Formula & Symmetry & Theory & Remark & Result \\
\hline
lithium nitride & Pm$\bar{3}$m & rev-vdW-DF2 & - & conventional cell volume 58.79 Å³; number of formula units Z 1; volume per atom 14.70 Å³ \\
CsW$_{4}$S$_{8}$ & P$\bar{1}$ & r²SCAN+rVV10 & - & unit cell volume (Z = 1) 318.2 Å³ \\
ReSeTe & P$\bar{6}$m2 & rev-vdW-DF2 & - & unit cell volume (Z = 2) 136.7 Å³; volume per atom 22.79 Å³ \\
Zn$_{2}$AlGaP$_{2}$O$_{2}$ & Pc & DFT (PBEsol) & - & volume of the conventional unit cell 247.0 Å³; number of formula units Z 2 \\
Ag$_{2}$HgSiSe$_{4}$ & I$\bar{4}$2m & HSE06+D3 & - & unit cell volume (Z = 2) 395.7 Å³ \\
Ge$_{2}$SiH & P$\bar{1}$ & r²SCAN+rVV10 & - & cell volume V 432.2 Å³; number of formula units Z 6; volume per atom 18.01 Å³ \\
SiP$_{2}$N$_{4}$S & P3 & r²SCAN+rVV10 & - & unit cell volume (48 atoms) 639.8 Å³ \\
Rb$_{7}$Ba$_{2}$Ni & C2/m & DFT (r2SCAN) & - & cell volume V 3107 Å³; number of atoms in the cell 40; volume per atom 77.68 Å³ \\
Ru$_{2}$FePd$_{5}$ & I4/mmm & DFT (r2SCAN) & not the ground state; doubtful & cell volume V (16 atoms) 229.9 Å³ \\
Cs2Er2US6 & C2/m & r²SCAN+rVV10 & - & cell volume V (Z = 2) 674.1 Å³ \\
La2Ni2Ga & C2/c & DFT (r2SCAN) & - & unit cell volume (Z = 4) 408.9 Å³ \\
CdPtSn$_{2}$O$_{6}$ & Cmmm & rev-vdW-DF2 & - & conventional cell volume (Z = 2) 257.8 Å³; volume per atom 12.89 Å³ \\